First-principles data

## AlInGa₂N₂As₂ [#6], +1.5% biaxial strain parallel to (001)
r2SCAN meta-GGA results
lowest optical phonon at the zone centre (negative if imaginary): 81.37 cm⁻¹